r2SCAN+rVV10 predicts that ternary skutterudite Ge3Ir2Se3 in R-3 has a total spin moment per formula unit of 0.00 μB. r2SCAN predicts that HoCoSn in Pnma, orthorhombic (remark: 4f moments left out) has a total magnetic moment per formula unit of 0.00 μB. r2SCAN gives Mg2TeO4F2 in C2/m, monoclinic a net magnetic moment of 0.00 μB/formula unit. r2SCAN predicts that CrRu3Si2 in P4/mmm has a magnetic moment of 0.00 μB per formula unit. r2SCAN+rVV10 gives Te2Se4 in C2/m, monoclinic a total magnetic moment of 0.00 μB per formula unit. HSE06 gives VPd3 in P63/mmc, hexagonal (remark: other calculations of this phase find no net moment) a magnetic moment per formula unit of 1.89 μB. r2SCAN+U predicts that BaWF6 in C2/m, monoclinic (remark: the magnetic order is undecided) has a magnetic moment per formula unit of 2.0 μB. r2SCAN gives L12 Fe3Ga in Pm-3m, cubic a net moment per formula unit of 7.27 μB.